r²SCAN run on orthorhombic TiNbGe₄ (F222, #22) finished: V/N = 16.0 Å³/atom
r²SCAN run on monoclinic Cd₄Hg₂Se₂TeS₃ (C2, #5), at a pressure of 4 GPa finished: V/N = 26.4 Å³/atom
vdW-DF3-opt2 run on orthorhombic BeZn₃Se₂Te₂ (Pmm2, #25) finished: V/N = 24.1 Å³/atom
HSE06 run on orthorhombic CaLaCo₂Si₄ (Amm2, #38) finished: V/N = 17.1 Å³/atom
r²SCAN+rVV10 run on tetragonal IrOCl₃ (P4₂/mnm, #136) finished: V/N = 20.1 Å³/atom
r²SCAN run on orthorhombic VWMo₄ (Cmmm, #65) finished: V/N = 15.3 Å³/atom
r²SCAN run on monoclinic Sc₂CrZr₃N₆ (P2/m, #10) finished: V/N = 11.3 Å³/atom
PET-MAD-S 1.6 (machine-learned potential) run on tetragonal ScZrZnCd (I4/mmm, #139) finished: V/N = 20.2 Å³/atom